Bi₂SSb₄Te₈ (Cm, No. 8), 2D sheet, 1 monolayer; r²SCAN+rVV10; cleavage energy: 0.3 J/m²
Mo₃S₉SeW₂ (Cm, No. 8), 2D sheet, N = 2 layers; r²SCAN+D3(BJ); cleavage energy: 0.5 J/m²